DFT results

CuGa2Rh4Zn (P4/mmm)
functional: r2SCAN
energy above the hull (EAH): 6 meV per atom
cohesion energy: 4.64 eV/atom
density of states at the Fermi level: 0.49 per eV per atom
bare electronic specific heat coefficient γ: 9.28 mJ/(mol K²)
ρ: 10.69 g/cm^3

Si29B35N36 glass (at.%, density 2.561 g/cm³)
functional: r2SCAN+rVV10
remark: a learned potential made the glass
vibrational entropy S_vib at 300 K: 1.31 k_B per atom
phonon zero-point energy: 118 meV per atom